Cu5Si2Te7 (C2); r2SCAN+rVV10; unscreened plasma frequency 2.25 eV; Fermi velocity vF (rms) 3.97 ×10⁵ m/s; electrical resistivity times electron MFP 41.8 ×10⁻¹⁶ Ω m²; smallest principal plasma frequency 1.90 eV; ωp,max 2.43 eV; electrical resistivity times electron mean free path (ρ·λ) for transport along the best axis 36.1 ×10⁻¹⁶ Ω m²